First-principles data

We ran r²SCAN on K2MgB4N4H20 in I4_1/a, no. 88 and found that its mean electron mass is 1.10 electron masses.